monoclinic La6P2SeS3 (space group C2/m) / r²SCAN+rVV10 / La 5d partial density of states at the Fermi level per eV per La atom 0.57 / La 4f partial density of states at the Fermi level per eV per La atom 0.12 / P 3p partial density of states at the Fermi level per eV per P atom 0.072 / Se 4p partial density of states at the Fermi level per eV per Se atom 0.050 / S 3p partial density of states at the Fermi level per eV per S atom 0.052
V2Mo5 (space group C2/m) / r2SCAN / V 3d partial density of states at the Fermi level per eV per V atom 0.59 / Mo 4d partial density of states at the Fermi level per eV per Mo atom 0.37
tetragonal HfPd2Zn3 (space group P4mm) / r2SCAN / Hf 5d partial density of states at the Fermi level per eV per Hf atom 1.11 / Pd 4d partial density of states at the Fermi level per eV per Pd atom 0.20 / Zn 3d partial density of states at the Fermi level per eV per Zn atom 0.010
tetragonal Ca2IrCuN (space group P4/mmm) / r2SCAN / Ca 3d partial density of states at the Fermi level per eV per Ca atom 0.33 / Ir 5d partial density of states at the Fermi level per eV per Ir atom 0.37 / Cu 3d partial density of states at the Fermi level per eV per Cu atom 0.043 / N 2p partial density of states at the Fermi level per eV per N atom 0.21
orthorhombic La3Rh2Ge3 (space group Cmcm) / r2SCAN / La 5d partial density of states at the Fermi level per eV per La atom 0.55 / La 4f partial density of states at the Fermi level per eV per La atom 0.080 / Rh 4d partial density of states at the Fermi level per eV per Rh atom 0.51 / Ge 4s partial density of states at the Fermi level per eV per Ge atom 0.025 / Ge 4p partial density of states at the Fermi level per eV per Ge atom 0.50
orthorhombic Zr3Zn5 (space group Cmcm) / r2SCAN / Zr 4d partial density of states at the Fermi level per eV per Zr atom 1.25 / Zn 3d partial density of states at the Fermi level per eV per Zn atom 0.019
orthorhombic ScHf2Cu4Ge4 (space group Immm) / r2SCAN / Sc 3d partial density of states at the Fermi level per eV per Sc atom 0.67 / Hf 5d partial density of states at the Fermi level per eV per Hf atom 0.69 / Cu 3d partial density of states at the Fermi level per eV per Cu atom 0.077 / Ge 4s partial density of states at the Fermi level per eV per Ge atom 0.015 / Ge 4p partial density of states at the Fermi level per eV per Ge atom 0.15
orthorhombic Rh4Cu2B3 (space group Amm2) / r2SCAN / Rh 4d partial density of states at the Fermi level per eV per Rh atom 0.38 / Cu 3d partial density of states at the Fermi level per eV per Cu atom 0.12 / B 2p partial density of states at the Fermi level per eV per B atom 0.13
Sc2ZrOs3Si3 (space group Amm2) / r2SCAN / Sc 3d partial density of states at the Fermi level per eV per Sc atom 0.17 / Zr 4d partial density of states at the Fermi level per eV per Zr atom 0.25 / Os 5d partial density of states at the Fermi level per eV per Os atom 0.38 / Si 3p partial density of states at the Fermi level per eV per Si atom 0.092
monoclinic La2IrCu2 (space group C2/m) / r2SCAN / La 5d partial density of states at the Fermi level per eV per La atom 0.94 / La 4f partial density of states at the Fermi level per eV per La atom 0.073 / Ir 5d partial density of states at the Fermi level per eV per Ir atom 0.34 / Cu 3d partial density of states at the Fermi level per eV per Cu atom 0.10
tetragonal Ni2RhCu (space group I4/mmm) / r2SCAN / Ni 3d partial density of states at the Fermi level per eV per Ni atom 0.98 / Rh 4d partial density of states at the Fermi level per eV per Rh atom 1.20 / Cu 3d partial density of states at the Fermi level per eV per Cu atom 0.33
monoclinic Sc4Ni2Zn5 (space group P2/m) / r2SCAN / Sc 3d partial density of states at the Fermi level per eV per Sc atom 0.86 / Ni 3d partial density of states at the Fermi level per eV per Ni atom 0.27 / Zn 3d partial density of states at the Fermi level per eV per Zn atom 0.009
Hf6Rh5Zn (space group Immm) / r2SCAN / Hf 5d partial density of states at the Fermi level per eV per Hf atom 0.75 / Rh 4d partial density of states at the Fermi level per eV per Rh atom 0.59 / Zn 3d partial density of states at the Fermi level per eV per Zn atom 0.018
triclinic Ag4Zn2In (space group P1) / r2SCAN / Ag 4d partial density of states at the Fermi level per eV per Ag atom 0.046 / Zn 3d partial density of states at the Fermi level per eV per Zn atom 0.006 / In 5s partial density of states at the Fermi level per eV per In atom 0.097 / In 5p partial density of states at the Fermi level per eV per In atom 0.50
orthorhombic CaAg5In2 (space group Immm) / r2SCAN / Ca 3d partial density of states at the Fermi level per eV per Ca atom 0.47 / Ag 4d partial density of states at the Fermi level per eV per Ag atom 0.049 / In 5s partial density of states at the Fermi level per eV per In atom 0.086 / In 5p partial density of states at the Fermi level per eV per In atom 0.71
tetragonal La2NiRh4Sn3 (space group P-4m2) / r2SCAN / La 5d partial density of states at the Fermi level per eV per La atom 0.58 / La 4f partial density of states at the Fermi level per eV per La atom 0.076 / Ni 3d partial density of states at the Fermi level per eV per Ni atom 1.42 / Rh 4d partial density of states at the Fermi level per eV per Rh atom 0.46 / Sn 5s partial density of states at the Fermi level per eV per Sn atom 0.050 / Sn 5p partial density of states at the Fermi level per eV per Sn atom 0.35
monoclinic Sr3Ni2In3 (space group C2/m) / r2SCAN / Sr 4d partial density of states at the Fermi level per eV per Sr atom 0.29 / Ni 3d partial density of states at the Fermi level per eV per Ni atom 0.47 / In 5s partial density of states at the Fermi level per eV per In atom 0.042 / In 5p partial density of states at the Fermi level per eV per In atom 0.52
Sc6C2AsSe3 (space group C2/m) / r2SCAN / Sc 3d partial density of states at the Fermi level per eV per Sc atom 0.38 / C 2p partial density of states at the Fermi level per eV per C atom 0.032 / As 4s partial density of states at the Fermi level per eV per As atom 0.002 / As 4p partial density of states at the Fermi level per eV per As atom 0.055 / Se 4p partial density of states at the Fermi level per eV per Se atom 0.037
tetragonal Zr2MnIr (space group P4/mmm) / r2SCAN / Zr 4d partial density of states at the Fermi level per eV per Zr atom 0.58 / Mn 3d partial density of states at the Fermi level per eV per Mn atom 0.45 / Ir 5d partial density of states at the Fermi level per eV per Ir atom 0.43
orthorhombic Cr2Ni6Ir (space group Fmmm) / r2SCAN / Cr 3d partial density of states at the Fermi level per eV per Cr atom 1.07 / Ni 3d partial density of states at the Fermi level per eV per Ni atom 1.18 / Ir 5d partial density of states at the Fermi level per eV per Ir atom 1.37
trigonal Nb10Si6C (space group P-31m) / r2SCAN / Nb 4d partial density of states at the Fermi level per eV per Nb atom 0.74 / Si 3p partial density of states at the Fermi level per eV per Si atom 0.10 / C 2p partial density of states at the Fermi level per eV per C atom 0.067
orthorhombic Y2Pd2Sn (space group Cmmm) / r2SCAN / Y 4d partial density of states at the Fermi level per eV per Y atom 0.51 / Pd 4d partial density of states at the Fermi level per eV per Pd atom 0.12 / Sn 5s partial density of states at the Fermi level per eV per Sn atom 0.035 / Sn 5p partial density of states at the Fermi level per eV per Sn atom 0.46
monoclinic Au2ZnSn (space group P21/m) / r2SCAN / Au 5d partial density of states at the Fermi level per eV per Au atom 0.081 / Zn 3d partial density of states at the Fermi level per eV per Zn atom 0.006 / Sn 5s partial density of states at the Fermi level per eV per Sn atom 0.080 / Sn 5p partial density of states at the Fermi level per eV per Sn atom 0.48
ScZnSn (space group P63/mmc) / r2SCAN / Sc 3d partial density of states at the Fermi level per eV per Sc atom 0.38 / Zn 3d partial density of states at the Fermi level per eV per Zn atom 0.005 / Sn 5s partial density of states at the Fermi level per eV per Sn atom 0.006 / Sn 5p partial density of states at the Fermi level per eV per Sn atom 0.067
tetragonal BaAg4Zn4 (space group I4/m) / r2SCAN / Ba 5d partial density of states at the Fermi level per eV per Ba atom 0.83 / Ag 4d partial density of states at the Fermi level per eV per Ag atom 0.039 / Zn 3d partial density of states at the Fermi level per eV per Zn atom 0.005
tetragonal ScAu5Zn4 (space group P4/mmm) / r2SCAN / Sc 3d partial density of states at the Fermi level per eV per Sc atom 0.70 / Au 5d partial density of states at the Fermi level per eV per Au atom 0.062 / Zn 3d partial density of states at the Fermi level per eV per Zn atom 0.005
tetragonal ScCoIr2B (space group P4/mmm) / r2SCAN / Sc 3d partial density of states at the Fermi level per eV per Sc atom 0.088 / Co 3d partial density of states at the Fermi level per eV per Co atom 0.62 / Ir 5d partial density of states at the Fermi level per eV per Ir atom 0.21 / B 2p partial density of states at the Fermi level per eV per B atom 0.14
monoclinic Y2Co2B2C (space group C2/m) / r2SCAN / Y 4d partial density of states at the Fermi level per eV per Y atom 0.39 / Co 3d partial density of states at the Fermi level per eV per Co atom 0.62 / B 2p partial density of states at the Fermi level per eV per B atom 0.18 / C 2p partial density of states at the Fermi level per eV per C atom 0.27
orthorhombic LaCu3Zn2 (space group Cmcm) / r2SCAN / La 5d partial density of states at the Fermi level per eV per La atom 0.83 / La 4f partial density of states at the Fermi level per eV per La atom 0.10 / Cu 3d partial density of states at the Fermi level per eV per Cu atom 0.069 / Zn 3d partial density of states at the Fermi level per eV per Zn atom 0.008
Y8PdGe3Te4 (space group R-3m) / r²SCAN+rVV10 / Y 4d partial density of states at the Fermi level per eV per Y atom 0.66 / Pd 4d partial density of states at the Fermi level per eV per Pd atom 0.16 / Ge 4s partial density of states at the Fermi level per eV per Ge atom 0.004 / Ge 4p partial density of states at the Fermi level per eV per Ge atom 0.13 / Te 5s partial density of states at the Fermi level per eV per Te atom 0.007 / Te 5p partial density of states at the Fermi level per eV per Te atom 0.061
hexagonal ScTi2Zn6 (space group P6/mmm) / r2SCAN / Sc 3d partial density of states at the Fermi level per eV per Sc atom 1.09 / Ti 3d partial density of states at the Fermi level per eV per Ti atom 1.20 / Zn 3d partial density of states at the Fermi level per eV per Zn atom 0.017
Ca3NiAl3Sn2 (space group P-62m) / r2SCAN / Ca 3d partial density of states at the Fermi level per eV per Ca atom 0.24 / Ni 3d partial density of states at the Fermi level per eV per Ni atom 0.20 / Al 3p partial density of states at the Fermi level per eV per Al atom 0.28 / Sn 5s partial density of states at the Fermi level per eV per Sn atom 0.011 / Sn 5p partial density of states at the Fermi level per eV per Sn atom 0.39